r2SCAN+rVV10 run on WMo2Te6 (P3m1) finished: distance to the convex hull = 22 meV/atom, cohesive energy (E_coh) = 4.16 eV/atom, crystal density = 7.93 g cm⁻³, formation energy with SOC = -0.205 eV/atom
HSE06+SOC run on cubic HgTe (F-43m) finished: intrinsic Seebeck coefficient at 300 K = -61 uV/K, intrinsic Seebeck coefficient at 600 K = -56 uV/K, intrinsic Seebeck coefficient at 900 K = -51 uV/K
DFT-PBEsol run on monoclinic CsAu2F7(001) slab (C2/c), 12.6 Å thick finished: specific surface energy = 0.07 J/m²
r2SCAN+rVV10 with HSE06 band edges run on GeAsSe (C2/m), Sb on Se's site finished: ε(+/0) − E_v = 0.52 eV, donor ionization energy (+/0) = 0.56 eV
DFT-r2SCAN run on Li2CeNiO4 (I-4m2) finished: MFA critical temperature T_c = 415 K, Curie–Weiss θ = -415 K
DFT-r2SCAN run on CoNiIr (Imm2), 193Ir Mössbauer spectrum finished: Ir Mössbauer isomer shift with respect to iridium metal = 0.80 mm/s
DFT-r2SCAN run on La3Zn3Ge2 (Cmcm) finished: unscreened Drude plasma frequency ħω_p = 2.01 eV, minimum unscreened plasma energy over polarizations = 1.58 eV, lowest plasmon energy = 12.69 eV, opaque-surface solar absorptance α_sol = 50 %, T_vis of a 10 nm film = 28 %, width of the hyperbolic region = 0.00 eV
PET-OMat-S (machine-learned potential) run on tetragonal AuNi2VS4 (P-42m) finished: incompressibility = 44 GPa
DFT-r2SCAN run on rhombohedral LiMgH3 (R3c) finished: average H2 desorption energy for complete release = 1.08 eV per molecule, total releasable H2 content by weight = 8.82 %
DFT-r2SCAN run on tetragonal YSn3 (I4/mmm) finished: C_abs/V of a small sphere in water (400–700 nm) = 11 μm²/μm³, C_abs/V of a small sphere in water (700–1350 nm) = 2.4 μm²/μm³
HSE06+SOC run on Ag6SiO4(SO4) (I41/amd) finished: S_undoped(600 K) with DOS scattering = -615 uV/K, S_undoped(900 K) with DOS scattering = -458 uV/K
DFT-r2SCAN run on monoclinic V4S7 (P21/m) (remark: the magnetic order is undecided) finished: magnetic moment per atom = 0.55 μ_B/atom
r2SCAN+SOC run on TiP-type HfAs (P63/mmc), holes (remark: The undoped crystal's own electrons and holes change the coefficient by 10 μV/K or more up to 10²¹ per cm³ at 300 K, up to 10²¹ at 600 K and up to 10²¹ at 900 K, and the second set's often at heavier doping and lower temperature too. Those values, of which some even have their sign reversed, hang on the overlap, and on giving electrons and holes the same relaxation time. r2SCAN can close a real gap. HSE06 gives these bands no gap) finished: Seebeck coefficient (1e+18 cm⁻³ doping, 300 K) = -18 uV/K, Seebeck coefficient (1e+19 cm⁻³ doping, 300 K) = -18 uV/K, Seebeck coefficient (1e+20 cm⁻³ doping, 300 K) = -18 uV/K
HISS run on Ti2Te (I4/mmm), (110) surface, 12.3 Å film (remark: doubtful: it includes the strain energy of another functional's geometry) finished: specific surface energy = 1.09 J/m²
DFT-r2SCAN run on ScTiAu4 (P4/mmm) finished: incompressibility = 148 GPa
r2SCAN shifted to the HSE06 gap run on hexagonal NaU3O5S3 (P-62m) finished: n(0) = 2.66, high-frequency dielectric constant ε_∞ = 7.07, real refractive index (589 nm) = 3.52, optical birefringence (λ → ∞) = 0.552, double refraction for 589 nm light = 1.618, lowest photon energy with direct absorption coefficient α_dir ≥ 1 μm⁻¹ = 2.04 eV